DFT results

DFT (PBEsol) run on LiCuGa in P63/mmc finished: unit-cell volume = 79.86 Å³, number of formula units Z = 2
DFT (PBE) run on NdTi3Sb4 in Fmmm finished: unit-cell volume (64 atoms) = 1441 Å³, volume per atom = 22.51 Å³
DFT (PBEsol) run on ordered CdS0.5Te0.5 in P-4m2 finished: unit-cell volume = 117.2 Å³, number of atoms in the cell = 4
DFT (PBE) run on BaPbHf2O6 in P4/mmm finished: unit-cell volume = 145.8 Å³, number of formula units Z = 1, volume per atom = 14.58 Å³
hybrid DFT (HSE06) run on K2SiN2 in Ibam finished: unit-cell volume = 334.2 Å³, number of atoms in the cell = 20
hybrid DFT (HSE06) run on LaScNi2Sn2 in P-3m1 finished: unit-cell volume (Z = 1) = 125.3 Å³
PET-OMAD-S (machine-learned potential) run on WMoRu2 in P4/mmm finished: unit-cell volume (4 atoms) = 57.78 Å³
DFT (r2SCAN) run on B2 TiAl finished: unit-cell volume = 31.90 Å³, number of atoms in the cell = 2
DFT-LDA run on SnSi2Ge3 in I-4m2 finished: unit-cell volume = 279.0 Å³, number of formula units Z = 2
DFT (PBEsol) run on Ta2PdSb3 in P-4m2 finished: unit-cell volume = 119.3 Å³, number of atoms in the cell = 6
MACE-MPA-0 (machine-learned potential) run on Pt2AgS3 in P-3m1 finished: unit-cell volume = 231.8 Å³, number of atoms in the cell = 12
r²SCAN+SOC run on Cs2NaLiZn2Se4 in C222 finished: unit-cell volume = 545.5 Å³, number of formula units Z = 2, volume per atom = 27.27 Å³